Simulation summary

Mn2InCr3Se8 [R-3m] by r²SCAN -> rms displacement along one axis at 0 K (Mn) 0.048 Å, rms displacement along one axis at 0 K (In) 0.041 Å, rms displacement along one axis at 0 K (Cr) 0.043 Å, rms displacement along one axis at 0 K (Se) 0.041 Å
CuAcO3 [Pm-3m] by r²SCAN -> electrons per atom (filled shells, Cu 3d) 8.9, band centre from the Fermi level (filled shells, Cu 3d) -3.68 eV, electrons per atom (filled shells, Ac 6d) 1.0, band centre from the Fermi level (filled shells, Ac 6d) -3.05 eV, electrons per atom (filled shells, Ac 5f) 0.4, band centre from the Fermi level (filled shells, Ac 5f) -2.81 eV